Computed values

Crystal, Space group, Functional, Result
BaAg2SiTe4, "I-42m, #121", HSEsol, conventional cell volume 497.1 Å³; number of atoms in the cell 16
InZn, "I4_1/amd, #141", r2SCAN meta-GGA, unit cell volume 161.5 Å³; number of formula units Z 4; volume per atom 20.18 Å³
Ag2BeSnS4, "I-4, #82", r2SCAN+rVV10, volume of the conventional unit cell (16 atoms) 334.9 Å³; volume per atom 20.93 Å³
MgZnTe2, "P3m1, #156", DFT (PBE), unit cell volume (8 atoms) 255.7 Å³; volume per atom 31.97 Å³